Calculated properties

| formula | space group | functional | result |
|---|---|---|---|
| MgTi2V | P4/mmm | r2SCAN meta-GGA | unit cell volume (4 atoms) 71.20 Å³ |
| LuTbFe4 | F-43m | PET-OMat-S (machine-learned potential) | volume of the unit cell (Z = 4) 374.5 Å³ |
| Ga2InNAs2 | Imm2 | vdW-DF-C09 | unit-cell volume (Z = 2) 244.8 Å³ |
| K2Mn2CrS4 | Ibam | r2SCAN+rVV10 | unit cell volume 807.5 Å³; number of atoms in the cell 36 |
| MgScSe2I | I-4m2 | DFT (PBEsol) | unit cell volume (10 atoms) 289.2 Å³ |
| NiCuAl3 | P-3m1 | r2SCAN meta-GGA | unit-cell volume 139.9 Å³; number of formula units Z 2 |
| KZn7Pd7AuF48 | R3 | r2SCAN0 | volume of the conventional unit cell (hexagonal axes) 2379 Å³; number of atoms in the cell 192; volume per atom 12.39 Å³ |
| La2Ru2Al | P2_1/c | r2SCAN meta-GGA | cell volume (10 atoms) 223.3 Å³ |
| GeSi2C3 | Imm2 | PET-OMAD-S (machine-learned potential) | unit cell volume (12 atoms) 133.5 Å³; volume per atom 11.13 Å³ |
| CdHgZn2S4 | Amm2 | PET-OMat-S (machine-learned potential) | cell volume 370.9 Å³; number of formula units Z 2 |
| BaPdSbO6 | P312 | r2SCAN meta-GGA | unit cell volume (Z = 1) 139.7 Å³ |
| Ta2B | I4/mcm | r2SCAN-L | cell volume V 163.9 Å³; number of formula units Z 4 |
| YScO3 | R32 | SevenNet-0 (machine-learned potential) | unit cell volume (hexagonal axes) 403.6 Å³; number of atoms in the cell 30; volume per atom 13.45 Å³ |
| Rb3NiO2(O2)2 | P-1 | r2SCAN+U | volume of the unit cell (20 atoms) 396.0 Å³ |
| LaF3 | P63/mmc | r2SCAN meta-GGA | unit cell volume 110.0 Å³; number of atoms in the cell 8; volume per atom 13.75 Å³ |
| BaCaBi | P4/nmm | r2SCAN meta-GGA | volume of the unit cell (6 atoms) 236.5 Å³; volume per atom 39.41 Å³ |
| AgNiF3 | Pm-3m | DFT (PBE) | unit cell volume (Z = 1) 64.20 Å³ |
| Hf3Fe2Ni | P4/mmm | OFR2 | volume of the unit cell (6 atoms) 90.48 Å³ |
| Ga2O3 | Pbcn | PET-MAD-S 1.6+D3(BJ) (machine-learned potential) | conventional cell volume (20 atoms) 186.5 Å³ |
| Ni2Fe3Nb(PO4)6 | R3 | r2SCAN+U | volume of the conventional unit cell (hexagonal axes, Z = 3) 1309 Å³ |
| ordered Ta0.75Nb0.25As | C2 | HSE06 hybrid DFT | unit cell volume 275.1 Å³; number of atoms in the cell 16 |
| Ga5AlP5As | P3m1 | GFN1-xTB (tight binding) | volume of the unit cell (12 atoms) 270.1 Å³ |
| LuCoC2 | Amm2 | DFT-LDA | unit cell volume 85.92 Å³; number of atoms in the cell 8 |
| kesterite AgCuZnSnSe4 | - | r2SCAN+rVV10 | unit cell volume 388.5 Å³; number of formula units Z 2 |
| Sb4SeS3Te2 | Pm | PBE+D3(BJ) | unit cell volume 264.3 Å³; number of formula units Z 1 |
| pre-perovskite PbTiO3 | I4/m | r2SCAN+rVV10 | cell volume (40 atoms) 576.8 Å³ |
| Zn4Hg2Se4TeS | Cm | HSE06 hybrid DFT | cell volume 612.4 Å³; number of atoms in the cell 24; volume per atom 25.52 Å³ |
| MgZrAuAg | F-43m | mBEEF | unit cell volume (Z = 4) 295.3 Å³; volume per atom 18.46 Å³ |
| Ga5P2As2Sb | Cm | DFT (PBEsol) | cell volume V 452.3 Å³; number of formula units Z 2 |
| LuInI4 | C2/m | r2SCAN+rVV10 | cell volume (12 atoms) 495.1 Å³ |
| LiSbTe2 | R-3m | r2SCAN meta-GGA | conventional cell volume (hexagonal axes) 342.5 Å³; number of formula units Z 3; volume per atom 28.54 Å³ |
| Ge3Te4 | R-3m | r2SCAN+rVV10 | conventional cell volume (hexagonal axes) 572.2 Å³; number of atoms in the cell 21 |